crystal; symmetry; functional; result
NiCo₃Si₈; Cmmm; GGA-PBE; "cell volume V 309.4 Å³; number of formula units Z 2; volume per atom 12.89 Å³"
SnNi₂Co₂Y; Cmmm; rVV10; cell volume V (Z = 2) 187.4 Å³
Ir₆TaHf; Fm-3m; SevenNet-0 (machine-learned potential); "cell volume V 490.9 Å³; number of atoms in the cell 32; volume per atom 15.34 Å³"
TiCu₂Se₂Te; Imm2; GGA-PBEsol; "cell volume V 271.9 Å³; number of formula units Z 2"